{"formula": "RbUI2Br8", "sg": "P-1", "xc": "r2SCAN+rVV10", "absolute value of the nuclear quadrupole coupling constant of iodine [MHz]": 2698, "highest ν_NQR(I) [MHz]": 809}
{"formula": "Ta4Nb4Ru", "sg": "I4/mmm, tetragonal", "xc": "r2SCAN meta-GGA", "resistivity temperature coefficient α at 300 K [% per K]": 0.36, "77 K resistivity [μΩ-cm]": 4.0, "resistivity of a 8 nm nanowire along the most favorable of the three axes at 300 K [μΩ-cm]": 22, "current-weighted electron mean free path at 300 K [nm]": 3.9, "Drude scattering time τ at 300 K [fs]": 6.1, "κe (Wiedemann–Franz, 300 K) [W/(m K)]": 29}